DFT results

Crystal & Symmetry & System & Theory & Result \\
\hline
B2NAs & R3m & - & GFN1-xTB (tight binding) & mean atomic volume 9.6 Å^3/atom \\
La4In3(11-20) slab & R-3 & 14.6 Å film & HSE06 hybrid DFT & E_vac − EF 2.68 eV \\
Ba2Ru3O9 & I23 & - & r2SCAN meta-GGA & largest atomic magnetic moment 1.29 μ_B; spontaneous magnetization 0.00 T; magnitude of the spin polarization at the Fermi level 0.00 %; E(lowest non-FM order) − E(FM) -112 meV per magnetic atom \\
ordered Ba0.2Sr0.8Tl & P4/mmm & - & r2SCAN meta-GGA & magnitude of the spin contribution to the thallium magnetic moment in the presence of SOC 0.30 μ_B \\
NbCuZnIn & Pmmm & - & r2SCAN meta-GGA & formation energy from the elements -0.06 eV/atom \\
Al3BN4 & Cm & holes & HSE06 with spin–orbit coupling & thermoelectric power at 900 K and a carrier density of 1e+18 cm⁻³ 784 uV/K; thermoelectric power at 900 K and a carrier density of 1e+19 cm⁻³ 586 uV/K; thermoelectric power at 900 K and a carrier density of 1e+20 cm⁻³ 390 uV/K; thermoelectric power at 900 K and a carrier density of 1e+21 cm⁻³ 211 uV/K \\
RbTb2Ag3Te5 & Cmcm & - & r²SCAN+rVV10 shifted to the HSE06 gap & RI (long-wavelength limit) 2.91; electronic dielectric constant 8.47; index of refraction at 589 nm 3.60; long-wavelength birefringence 0.182; optical birefringence at 589 nm 0.284; threshold energy for direct absorption of 1 per micrometer 2.05 eV \\
Rh3SBr7 & P3m1 & - & HSE06 hybrid DFT & calculated Eg^dir 2.18 eV; calculated Eg^SOC 2.10 eV \\
Zr4C2Te & R-3m & - & r2SCAN meta-GGA & bandwidth of hyperbolic dispersion 0.03 eV; mean imaginary dielectric constant ε₂ due to interband transitions at wavelengths of 800 to 2500 nm 33 \\
CaLa2GeN & P4/mmm & - & r2SCAN meta-GGA & single-crystal elastic constant C11 156 GPa; single-crystal elastic constant C12 35.9 GPa; single-crystal elastic constant C13 36.5 GPa; single-crystal elastic constant C33 130 GPa; single-crystal elastic constant C44 46.0 GPa; single-crystal elastic constant C66 33.8 GPa \\
barium aluminum niobate & Fm-3m & - & r2SCAN meta-GGA & modulus of rigidity (G) 105 GPa; modulus of elasticity in tension 262 GPa \\
Cr2AlInSe6 & Cm & spins ferromagnetic & TM & largest atomic spin magnetic moment 3.017 μ_B \\
Ba3ThSe5S2 & Imm2 & interstitial H & HSE06 hybrid DFT & transition level (+/−) above Ev 0.93 eV; transition level (+/−) below Ec 1.55 eV \\
CaGa5Si3 & Pm & - & r2SCAN meta-GGA & calculated Eg 0.00 eV \\
BaN4 & P-1 & - & r2SCAN meta-GGA & single-crystal elastic constant C45 -1.8 GPa; single-crystal elastic constant C46 -0.8 GPa; single-crystal elastic constant C56 -0.7 GPa \\
MgRuPtSn & Pmmm & - & r2SCAN meta-GGA & 5p orbital population per Sn atom (occupied states) 2.8; normalized first moment of the occupied Sn 5p projected density of states about EF -4.53 eV \\
BeZn3Se3S & R3m & - & HSE06 hybrid DFT & Debye temperature (elastic) 330.4 K \\
hexagonal Tb(0001)/cubic YH2(111) & - & - & r²SCAN+rVV10 & interfacial work of separation 1.98 J/m²; shortest interfacial contact distance 2.25 angstrom; contact potential difference 0.421 eV \\
TiTaC2 & R-3m & - & r2SCAN meta-GGA & N(EF) with SOC 0.28 per eV per atom; E_coh with spin-orbit coupling 7.74 eV/atom \\
CsZnTiCl6 & C2 & - & r²SCAN+U+rVV10 & energy above hull (E_hull) 50 meV per atom; calculated density 2.82 g/cm^3 \\
sulfoapatite Ba10(PO4)6S & - & - & r2SCAN meta-GGA & average electron effective mass 1.50 m₀ \\
SrVO(PO4) & C2/c & at 300 K & r²SCAN+U & ω at 50% κph accumulation 89 cm-1; ω at 90% κph accumulation 453 cm-1 \\
Pt2TiO6 & Pnnm & temperature: 300 & Boltzmann equation in PET-MAD, on a structure that the potential relaxed and DFT didn't & MLIP-BTE ⟨κ_lat⟩ at 300 K 21.85 W/(m K); maximum directional lattice thermal conductivity κ_lat at T = 300 K (BTE with MLIP force constants) 35.87 W/(m K); MLIP-BTE phonon thermal conductivity at 300 K, minimised over all directions 13.19 W/(m K); ratio of maximum to minimum directional lattice thermal conductivity at 300 K from the Boltzmann transport equation with a machine learning interatomic potential 2.72; average isotopically pure lattice thermal conductivity at 300 K (BTE, machine-learning potential) 21.99 W/(m K); mean relative phonon linewidth at 300 K (BTE, machine-learning potential) 2.13 % \\
RuAuZn2 & P4/mmm & - & r2SCAN meta-GGA & 4d orbital population per Ru atom (occupied states) 7.9; normalized first moment of the occupied Ru 4d projected density of states about EF -1.71 eV; 5d orbital population per Au atom (occupied states) 9.8; normalized first moment of the occupied Au 5d projected density of states about EF -5.01 eV; 3d orbital population per Zn atom (occupied states) 10; normalized first moment of the occupied Zn 3d projected density of states about EF -7.22 eV \\